{"formula": "trigonal SrCd5P4", "sg": "P-3m1, trigonal", "xc": "SOGGA", "density of states within about 0.2 eV of the Fermi level [states/eV per atom]": 0.091}
{"formula": "tetragonal BaCuGaSn2", "sg": "I4mm, tetragonal", "xc": "WC", "density of states within about 0.2 eV of the Fermi level [states/eV per atom]": 0.331}
{"formula": "CuAl2-type Ta2Ni", "case": "+3% biaxial strain parallel to (001), zero out-of-plane strain", "xc": "HSE06", "density of states within about 0.2 eV of the Fermi level [states/eV per atom]": 0.710, "energy relative to the unstrained cell [meV/atom]": 45.05, "mean in-plane stress, positive in tension [GPa]": 14.55}
{"formula": "rhombohedral Pd3Se2", "sg": "R32, rhombohedral", "case": "at a pressure of 2.5 GPa", "xc": "HSE06", "density of states within about 0.2 eV of the Fermi level [states/eV per atom]": 0.284}
{"formula": "Ni2AsSe2", "case": "ultrathin sheet, bilayer, one layer rotated by 180°, Se directly above Se", "xc": "vdW-DF", "density of states within about 0.2 eV of the Fermi level [states/eV per atom]": 0.538}
{"formula": "monoclinic SnWSe4", "sg": "C2/m, monoclinic", "xc": "r2SCAN", "density of states within about 0.2 eV of the Fermi level [states/eV per atom]": 0.338}
{"formula": "tetragonal TiMnIrRu", "sg": "P4_2/mmc, tetragonal", "xc": "PBEsol", "density of states within about 0.2 eV of the Fermi level [states/eV per atom]": 0.499, "spin polarisation near the Fermi level [%]": 46.26, "shear modulus (Hill average) [GPa]": 113.2, "Young's modulus (Hill average) [GPa]": 293.6, "elastic constant C11 [GPa]": 395.4, "elastic constant C12 [GPa]": 119.7}
{"formula": "rhombohedral MnPtS2", "sg": "R-3m, rhombohedral", "xc": "r2SCAN", "remark": "doubtful: it relaxed to a cell whose proportions differ from the given one's by over 8%", "density of states within about 0.2 eV of the Fermi level [states/eV per atom]": 0.536, "mean Fermi velocity [10⁵ m/s]": 3.587, "spin polarisation near the Fermi level [%]": 9.70, "largest spin moment on one atom [μB]": 3.433}
{"formula": "TiAl3-type Pd3In", "case": "[110] axis strained uniaxially by +0.75%", "xc": "MVS", "density of states within about 0.2 eV of the Fermi level [states/eV per atom]": 0.349, "mean Fermi velocity [10⁵ m/s]": 7.514}
{"formula": "orthorhombic Ca6AgGa5", "sg": "Cmmm, orthorhombic", "case": "(010) slab, thickness t = 15.3 Å", "xc": "HSEsol", "remark": "doubtful", "density of states within about 0.2 eV of the Fermi level [states/eV per atom]": 0.370}
{"formula": "1T-chromium ditelluride", "sg": "P-3m1, trigonal", "case": "cell parameters taken from NbTe2", "xc": "TPSS", "density of states within about 0.2 eV of the Fermi level [states/eV per atom]": 0.518, "mean Fermi velocity [10⁵ m/s]": 4.501, "spin polarisation near the Fermi level [%]": 49.03, "largest spin moment on one atom [μB]": 2.810}
{"formula": "TaWTi2Si4", "sg": "Pmm2", "xc": "r2SCAN", "density of states within about 0.2 eV of the Fermi level [states/eV per atom]": 0.432}